Computed values

hexagonal Y(OH)3 (P63/m), (12-30) surface / r2SCAN+rVV10 / surface energy: 0.58 J m-2
monoclinic HgAgS(112) surface (C2/m, no. 12) / r²SCAN (remark: perhaps lowered by a distortion) / surface energy: 0.29 J m-2
tetragonal Cu2MnMgS4(100) surface (I-42m, no. 121), 10.6 Å thick layer / r2SCAN+rVV10 (remark: doubtful: it includes the strain energy of another functional's geometry) / surface energy: 0.87 J m-2
monoclinic MoMgYNaO6(100) surface (Pc, no. 7) / r²SCAN / surface energy: 1.23 J m-2
Sr3Ga3SbSi2O14 (P321), (10-10) surface, ending in O over Sr / r²SCAN / surface energy: 1.09 J m-2
Nb4Ru5Ir (P-1), (100) surface, 8.9 Å film / LDA (remark: doubtful: it includes the strain energy of another functional's geometry) / surface energy: 2.85 J m-2
orthorhombic IrCrSc2O8(001) surface (Cmmm, no. 65), top layer a half layer of CrO2, then ScO2 / r²SCAN / surface energy: 0.91 J m-2
tetragonal Fe4Th3CeSi4(001) surface (P4mm, no. 99) / r²SCAN / surface energy: 0.56 J m-2
orthorhombic SRO(121) surface (Pnma, no. 62) / r²SCAN / surface energy: 1.39 J m-2
B1 scandium arsenide(110) surface, top layer ScAs, then ScAs / r²SCAN / surface energy: 1.48 J m-2
orthorhombic NbNi2BO6(010) surface (Pnma, no. 62) / r²SCAN / surface energy: 1.15 J m-2
half-Heusler lithium magnesium nitride(331) surface / r²SCAN (remark: may be polar) / surface energy: 1.39 J m-2
orthorhombic cyanogen chloride(110) surface (Pmmn, no. 59) / r²SCAN / surface energy: 0.03 J m-2
tetragonal Pd7Fe5(100) surface (P4/mmm, no. 123) / r²SCAN / surface energy: 1.89 J m-2
Ag7Al (I4/mmm), (100) surface, 10.1 Å film / PET-OMat-S (machine-learned potential) / surface energy: 0.86 J m-2
monoclinic Ga3GeCN3(010) surface (Pm, no. 6) / r²SCAN / surface energy: 2.15 J m-2
orthorhombic Ba2O3(110) surface (Pbcn, no. 60) / r²SCAN / surface energy: 0.49 J m-2
tetragonal Zn4PS2Br(102) surface (I-4, no. 82) / r²SCAN / surface energy: 0.52 J m-2
monoclinic In4BaSe7(001) surface (Pc, no. 7) / r2SCAN+rVV10 (remark: perhaps lowered by a distortion) / surface energy: 0.52 J m-2
rhombohedral CuGePS(11-20) surface (R3m, no. 160), 7.5 Å thick layer / HISS (remark: doubtful: it includes the strain energy of another functional's geometry) / surface energy: 0.70 J m-2
rhombohedral InTeS2(11-20) surface (R-3m, no. 166), 13.2 Å thick layer / HSE06 (remark: doubtful: it includes the strain energy of another functional's geometry) / surface energy: 0.29 J m-2
WCoSi (Pnma), (013) surface / r²SCAN / surface energy: 2.70 J m-2
monoclinic TiZr2Lu5N8(11-1) surface (C2/m, no. 12) / PBEsol / surface energy: 1.43 J m-2
triclinic Ta2Tl4S11(010) surface (P-1, no. 2), top layer S, then Tl (out of TlS), S, S, S (out of TlS), Ta and S / r2SCAN+rVV10 / surface energy: 0.29 J m-2